r²SCAN+rVV10 run on C18H22N4O6 (space group P-1) finished: average Bader charge of C = 0.48 e, average Bader charge of H = 0.20 e, average Bader charge of O = -1.26 e, average Bader charge of N = -1.34 e
r²SCAN+U run on NiFeSi2O6 (space group C2/c) finished: convex hull distance ΔE_hull = 4 meV per atom, crystal density = 4.25 g/cm^3
r²SCAN+rVV10 with HSE06 band edges run on rhombohedral B13C2(01-15) on a rock-salt MgO(100) substrate (remark: this method failed a lab check: a barrier's change between two metals on one substrate) finished: barrier height Φ_Bn = 2.55 eV, barrier height Φ_Bp = 4.15 eV
r²SCAN run on BaSr2TiO5 (space group Immm) finished: ε(0) = 47.7
r²SCAN run on RbBa2TeO6 (space group P21/c) finished: heat of formation = -2.04 eV atom⁻¹
SOGGA11 run on Pd3Si4 (space group C2/m), +3% biaxial strain in the (100) plane, other dimensions held finished: DOS within ~0.2 eV of E_F = 0.370 states/eV per atom
r²SCAN+rVV10 run on LiSbTe2 (10-11) (space group P-3m1) finished: VBM depth below vacuum = 4.72 eV
r²SCAN+rVV10 run on film of tetragonal Pd4S(110) on orthorhombic Si2N2O(100) finished: d_min (film–substrate) = 2.09 Å
HSE run on Bi2MgS4 (space group C2/m), Bi vacancy defect (VBi), on the 4i (0.35, 0, 0.14) site finished: (+/-) charge transition level above the VBM = 0.92 eV, (+/-) charge transition level below the CBM = 1.41 eV, (-/3-) charge transition level above the VBM = 1.07 eV, (-/3-) charge transition level below the CBM = 1.26 eV
r²SCAN run on Al6NP4As (space group P3m1) finished: hole effective mass (harmonic mean over directions) = 0.379 m₀
r²SCAN run on ScV3B8 (space group P6/mmm) finished: imaginary part of the interband dielectric function at 0.5 eV = 54, imaginary part of the interband dielectric function at 0.75 eV = 55, imaginary part of the interband dielectric function at 1 eV = 37, imaginary part of the interband dielectric function at 1.25 eV = 35, imaginary part of the interband dielectric function at 1.5 eV = 26, imaginary part of the interband dielectric function at 2 eV = 20
r²SCAN run on Ca3GeS4 (space group Pmm2) finished: convex hull distance ΔE_hull = 61 meV per atom, cohesive energy of the solid = 4.62 eV atom⁻¹, crystal density = 2.94 g/cm^3